Simulation summary

formula  space group  method  remark  result
Mg4HgZnTe6  P3m1  DFT (r2SCAN)  -  mean electron mass 0.13 m_e
InAl3P3As  Pmm2, No. 25  DFT (r2SCAN)  without LO-TO splitting  top optical phonon 449 cm-1
Mg2Pd3Al2  R-3m, No. 166  DFT (r2SCAN)  -  field gradient Vzz (Mg) 1.60 ×10²¹ V/m²; field gradient's asymmetry (Mg) 0.00; quadrupole coupling size (Mg) 7.69 MHz; highest NQR line (Mg) 2.31 MHz; field gradient Vzz (Al) -2.98 ×10²¹ V/m²; field gradient's asymmetry (Al) 0.00
LiBa2Pb6  Fm-3m, No. 225  DFT (r2SCAN)  -  computed band gap with spin-orbit coupling 0.00 eV
Rb2NaI3  Immm  r2SCAN+rVV10  -  distance to the next valence band 0.00 eV
PbMnF4  C2/c, No. 15  r2SCAN+U  -  net moment 0.00 μB/atom
ZrCoRhIn  F-43m  DFT (r2SCAN)  -  net moment 0.00 μB/atom
Rh4Pd4Ge  I4/mmm, No. 139  DFT (r2SCAN)  -  shear modulus 71 GPa; Young's modulus 192 GPa
BiHfTaO6  P-31c, No. 163  r2SCAN shifted to the HSE06 gap  -  onset of direct absorption at 1 per μm 4.19 eV; computed onset above band gap 0.65 eV; onset of direct absorption at 10 per μm 4.72 eV; direct absorption at 589 nm 0.00 per μm; efficiency of an ideal solar cell 0.5 μm thick by direct absorption 0.0 %
Pb4Sn3S7  R3m  DFT (PBEsol)  -  volume 24.8 Å³/atom
ordered In0.75Al0.25P  P-43m, No. 215  DFT (r2SCAN)  -  bulk over shear modulus 1.95; longitudinal sound speed 5.41 km/s; transverse sound speed 2.99 km/s; mean sound speed 3.33 km/s; Debye temperature 342 K; minimum lattice thermal conductivity 0.75 W/(m K)
LaZnInSe3  Pnma, No. 62  r2SCAN+rVV10 shifted to the HSE06 gap  -  refractive index at long wavelengths 2.95; electronic permittivity 8.71; refractive index at 589 nm 3.32; birefringence at long wavelengths 0.085; birefringence at 589 nm 0.073; onset of direct absorption at 1 per μm 1.76 eV
K3Ba2PuO6  C2/m, No. 12  r2SCAN+U  -  electrons per atom (filled shells, K 3p) 5.9; band centre from the valence band top (filled shells, K 3p) -13.24 eV; electrons per atom (filled shells, Ba 5p) 5.9; band centre from the valence band top (filled shells, Ba 5p) -11.22 eV; electrons per atom (filled shells, Pu 6d) 1.6; band centre from the valence band top (filled shells, Pu 6d) -2.57 eV
Ta3VC2  Pm, No. 6  SCAN  -  density of states within about 0.2 eV of the Fermi level 0.298 states/eV per atom
NaRhBi  P4/nmm  DFT (r2SCAN)  -  reflectance (450 nm) 38 %; reflectance (550 nm) 44 %; reflectance (633 nm) 45 %; reflectance (650 nm) 46 %
α-zinc orthovanadate  -  DFT (r2SCAN)  -  field gradient Vzz (V) 0.97 ×10²¹ V/m²; field gradient's asymmetry (V) 0.86; quadrupole coupling size (V) 1.22 MHz; highest NQR line (V) 0.240 MHz